LDA predicts that Co4GaAl2Sn (Pmmm) (remark: doubtful: it includes the strain energy of another functional's geometry) has a mixing enthalpy with respect to Pmmm Co4GaAl3 and Pmmm Co4GaSn3 of 35.37 meV atom⁻¹.